When Ga2GeNa2S6 (space group Fdd2, No. 43) is calculated with r2SCAN, the refractive index for polarisation parallel to the a-axis is 2.089, the refractive index for light polarized along the b axis is 2.116 and the index of refraction for c-polarized light is 1.994.
When HfO4Ti (space group I-4m2, No. 119) is calculated with r2SCAN, the ordinary refractive index is 2.263 and the index of refraction for c-polarized light is 2.141. In experiments on HfO4Ti (orthorhombic, Pbcn), the refractive index is 2.2 (film, at 550 nm, annealed, XPS Hf:Ti 0.38:0.62).
We ran r2SCAN on Li4Zn(NH2)6 (space group C2221) and found that its refractive index for polarisation parallel to the a-axis is 1.622, its refractive index for light polarized along the b axis is 1.686 and its index of refraction for c-polarized light is 1.623.
When KAl2(PO4)2(OH)·4H2O (space group Pba2, No. 32) is calculated with r2SCAN and r2SCAN+rVV10, the refractive index for polarisation parallel to the a-axis is 1.556, the refractive index for light polarized along the b axis is 1.563 and the index of refraction for c-polarized light is 1.553. In the lab, KAl2(PO4)2(OH)·4H2O (Pba2) shows a refractive index of 1.534 (minyulite, at 589 nm, middle principal value) and a refractive index of 1.538 (minyulite, at 589 nm, greatest principal value).